DFT results

Au3ZnAl2 in P4/mmm was studied in PBEsol, where its cell volume (6 atoms) equals 94.56 Å³.
Within MACE-MPA-0+D3(BJ) (machine-learned potential), GeSiO4 in P2_1 is found to have a unit-cell volume of 174.1 Å³ and a number of formula units Z of 2.